- CrTl₃Li₃Br₈ (C2/m, #12): r²SCAN+U+rVV10 n-type DOS effective mass 2.4 mₑ, electron effective density of states (Nc) at room temperature 9.5e+19 cm^-3, CB1–CB2 separation within the CBM spin channel 0.75 eV, separation between the spin-up and spin-down conduction band minima 0.18 eV, effective hole mass 3.9 mₑ, m*_DOS,h 2.6 mₑ
- Tl₃LiCl₆ (P2₁/c, #14): r²SCAN+rVV10 n-type DOS effective mass 0.99 mₑ, electron effective density of states (Nc) at room temperature 2.5e+19 cm^-3, gap to the next-higher conduction band 0.60 eV, effective hole mass 1.8 mₑ, m*_DOS,h 4.0 mₑ, effective density of states in the valence band at room temperature 2e+20 cm^-3
- K2Al2O(OH)6 (Aea2): r2SCAN n-type DOS effective mass 0.48 mₑ, electron effective density of states (Nc) at room temperature 8.4e+18 cm^-3, gap to the next-higher conduction band 1.48 eV, effective hole mass 6.7 mₑ, m*_DOS,h 5.7 mₑ, effective density of states in the valence band at room temperature 3.4e+20 cm^-3
- HfInCuS₃ (P2₁/m, #11): r2SCAN n-type DOS effective mass 1.4 mₑ, electron effective density of states (Nc) at room temperature 4e+19 cm^-3, gap to the next-higher conduction band 0.21 eV, effective hole mass 1.4 mₑ, m*_DOS,h 3.0 mₑ, effective density of states in the valence band at room temperature 1.3e+20 cm^-3
- C₁₆H₁₆BrNO₅ (P2₁, #4): r²SCAN+rVV10 n-type DOS effective mass 8.5 mₑ, electron effective density of states (Nc) at room temperature 6.2e+20 cm^-3, gap to the next-higher conduction band 0.00 eV, effective hole mass 4.1 mₑ, m*_DOS,h 12 mₑ, effective density of states in the valence band at room temperature 1e+21 cm^-3
- BiAgP₂Se₆ (R3̄, #148): r²SCAN+rVV10 n-type DOS effective mass 0.40 mₑ, electron effective density of states (Nc) at room temperature 6.4e+18 cm^-3, gap to the next-higher conduction band 0.16 eV, effective hole mass 1.9 mₑ, m*_DOS,h 5.4 mₑ, effective density of states in the valence band at room temperature 3.1e+20 cm^-3
- CdTe (P4₂/mnm, #136): r²SCAN+rVV10 n-type DOS effective mass 0.11 mₑ, electron effective density of states (Nc) at room temperature 9.1e+17 cm^-3, gap to the next-higher conduction band 1.02 eV, effective hole mass 0.96 mₑ, m*_DOS,h 1.6 mₑ, effective density of states in the valence band at room temperature 5.2e+19 cm^-3 [expt.: CdTe (F-43m): hole mass = 0.72 m_e]
- TaPbRbS₄ (P2₁/m, #11): r²SCAN+rVV10 n-type DOS effective mass 3.8 mₑ, electron effective density of states (Nc) at room temperature 1.8e+20 cm^-3, gap to the next-higher conduction band 0.00 eV, effective hole mass 1.3 mₑ, m*_DOS,h 2.1 mₑ, effective density of states in the valence band at room temperature 7.5e+19 cm^-3
- La₂O₅C (Ama2, #40): r2SCAN n-type DOS effective mass 2.5 mₑ, electron effective density of states (Nc) at room temperature 9.8e+19 cm^-3, gap to the next-higher conduction band 0.00 eV, effective hole mass 2.6 mₑ, m*_DOS,h 4.5 mₑ, effective density of states in the valence band at room temperature 2.4e+20 cm^-3
- ordered Rb₀.₅K₀.₃₇₅Li₀.₁₂₅Br (R3̄m, #166): r²SCAN+rVV10 n-type DOS effective mass 0.39 mₑ, electron effective density of states (Nc) at room temperature 6.1e+18 cm^-3, gap to the next-higher conduction band 1.12 eV, effective hole mass 3.3 mₑ, m*_DOS,h 5.1 mₑ, effective density of states in the valence band at room temperature 2.9e+20 cm^-3
- Mo₂RhAgO₈ (P3̄m1, #164): r2SCAN n-type DOS effective mass 14 mₑ, electron effective density of states (Nc) at room temperature 1.3e+21 cm^-3, gap to the next-higher conduction band 0.07 eV, effective hole mass 2.8 mₑ, m*_DOS,h 6.8 mₑ, effective density of states in the valence band at room temperature 4.4e+20 cm^-3
- BeRb₂O₂ (P2₁/c, #14): r2SCAN n-type DOS effective mass 0.42 mₑ, electron effective density of states (Nc) at room temperature 6.9e+18 cm^-3, gap to the next-higher conduction band 1.75 eV, effective hole mass 8.4 mₑ, m*_DOS,h 12 mₑ, effective density of states in the valence band at room temperature 1e+21 cm^-3